Simulation summary

| Crystal | Symmetry | Method | Average volume per atom [Å³ per atom] |
|---|---|---|---|
| KSe3 (potassium selenide) | No. 5 | r²SCAN+rVV10 | 30.4 |